Calculations on Co1 Mn1 Ru1 Sn1 [F-43m, No. 216] with r²SCAN yield a L* of 76, a colour parameter a* of 2, a yellowness (b*) of -2 and a CIELAB chroma C* of 3.
Calculations on ZrZnIn [Amm2] with r²SCAN yield a L* of 74, a colour parameter a* of 0.00, a yellowness (b*) of -1 and a CIELAB chroma C* of 1.
Calculations on Au1 Pt1 Zn2 [I4/mmm, No. 139] with r²SCAN yield a L* of 80, a colour parameter a* of 7, a yellowness (b*) of 13 and a CIELAB chroma C* of 15.
With r²SCAN, we obtain for Au1 Mg4 Pt3 [P4/mmm, No. 123] a L* of 86, a colour parameter a* of 1, a yellowness (b*) of 2 and a CIELAB chroma C* of 2.
With r²SCAN, we obtain for Sc2Zn3In3 [Pmmm] a L* of 83, a colour parameter a* of -3, a yellowness (b*) of 3 and a CIELAB chroma C* of 4.
Calculations on Au1 C1 Ni1 Y2 [P4/mmm, No. 123] with r²SCAN yield a L* of 73, a colour parameter a* of 6, a yellowness (b*) of -4 and a CIELAB chroma C* of 7.
Calculations on In1 Pt1 Rh1 Zn1 [F-43m, No. 216] with r²SCAN yield a L* of 74, a colour parameter a* of 4, a yellowness (b*) of 8 and a CIELAB chroma C* of 9.
Calculations on As4 La3 Pd7 [C2/m, No. 12] with r²SCAN yield a L* of 73, a colour parameter a* of 2, a yellowness (b*) of -1 and a CIELAB chroma C* of 2.
With r²SCAN, we obtain for Ag5 Au1 Pd6 [C2/m, No. 12] a L* of 80, a colour parameter a* of 0.00, a yellowness (b*) of 2 and a CIELAB chroma C* of 2.
With r²SCAN, we obtain for Ti2ZnIn [I4/mmm] a L* of 76, a colour parameter a* of -1, a yellowness (b*) of 1 and a CIELAB chroma C* of 1.
Calculations on C5 Nb2 Ta4 [C2/m, No. 12] with r²SCAN yield a L* of 81, a colour parameter a* of -1, a yellowness (b*) of 6 and a CIELAB chroma C* of 6.
With r²SCAN, we obtain for Ni3As2 [Ibam] a L* of 81, a colour parameter a* of -1, a yellowness (b*) of 1 and a CIELAB chroma C* of 2.
With r²SCAN, we obtain for InHfS2 [R-3m] a L* of 63, a colour parameter a* of 26, a yellowness (b*) of -4 and a CIELAB chroma C* of 27.
With r²SCAN, we obtain for Ti6SiN4 [Cmcm] a L* of 81, a colour parameter a* of -2, a yellowness (b*) of 6 and a CIELAB chroma C* of 6.
With r²SCAN, we obtain for Ca2ScPd2 [P4/mbm] a L* of 76, a colour parameter a* of 2, a yellowness (b*) of 3 and a CIELAB chroma C* of 4.
With r²SCAN, we obtain for Ir3 Ni1 Y4 [Pmmm, No. 47] a L* of 74, a colour parameter a* of 9, a yellowness (b*) of 13 and a CIELAB chroma C* of 16.
Calculations on Au1 In1 Y1 [P-62m, No. 189] with r²SCAN yield a L* of 78, a colour parameter a* of 4, a yellowness (b*) of 5 and a CIELAB chroma C* of 7.
Calculations on Hf1 Mg3 Zr12 [P4/mmm, No. 123] with r²SCAN yield a L* of 80, a colour parameter a* of 2, a yellowness (b*) of 2 and a CIELAB chroma C* of 3.
With r²SCAN, we obtain for Ca3NiSn4 [Pmmn] a L* of 75, a colour parameter a* of 0.00, a yellowness (b*) of -2 and a CIELAB chroma C* of 2.
With r²SCAN, we obtain for Ga4 Pd2 Sr3 [C2/m, No. 12] a L* of 83, a colour parameter a* of -1, a yellowness (b*) of 9 and a CIELAB chroma C* of 10.
Calculations on Ag5 In1 Mg6 [Immm, No. 71] with r²SCAN yield a L* of 93, a colour parameter a* of -1, a yellowness (b*) of -1 and a CIELAB chroma C* of 2.
With r²SCAN, we obtain for Hf3 Pt5 [P4/mmm, No. 123] a L* of 68, a colour parameter a* of -2, a yellowness (b*) of -3 and a CIELAB chroma C* of 4.
With r²SCAN, we obtain for Ag8 Mg3 Sr3 [Immm, No. 71] a L* of 90, a colour parameter a* of 0.00, a yellowness (b*) of 2 and a CIELAB chroma C* of 2.
Calculations on Nb3WMo [C2/m] with r²SCAN yield a L* of 81, a colour parameter a* of 1, a yellowness (b*) of 1 and a CIELAB chroma C* of 1.
With r²SCAN, we obtain for Sc6 Se3 Si2 Te1 [C2/m, No. 12] a L* of 67, a colour parameter a* of 4, a yellowness (b*) of 2 and a CIELAB chroma C* of 4.
Calculations on Al1 Mo2 V3 [P4/mmm, No. 123] with r²SCAN yield a L* of 82, a colour parameter a* of 1, a yellowness (b*) of 4 and a CIELAB chroma C* of 4.
Calculations on Y6As5Se [C2/m] with r²SCAN yield a L* of 65, a colour parameter a* of -2, a yellowness (b*) of 0.00 and a CIELAB chroma C* of 2.
Calculations on La2Zn5Al [Cmcm] with r²SCAN yield a L* of 81, a colour parameter a* of 0.00, a yellowness (b*) of 0.00 and a CIELAB chroma C* of 1.
With r2SCAN+U+rVV10, we obtain for F1 Ti1 [P3m1, No. 156] a L* of 63, a colour parameter a* of 12, a yellowness (b*) of -2 and a CIELAB chroma C* of 12.
Calculations on Mg3 Pd2 Rh1 [P4/mmm, No. 123] with r²SCAN yield a L* of 83, a colour parameter a* of 2, a yellowness (b*) of 8 and a CIELAB chroma C* of 8.
Calculations on Al3 La5 Mg1 [P6_3/mcm, No. 193] with r²SCAN yield a L* of 83, a colour parameter a* of -1, a yellowness (b*) of 0.00 and a CIELAB chroma C* of 1.
With r²SCAN, we obtain for Al3 Cr1 Ti4 [P4/mmm, No. 123] a L* of 78, a colour parameter a* of 1, a yellowness (b*) of 0.00 and a CIELAB chroma C* of 1.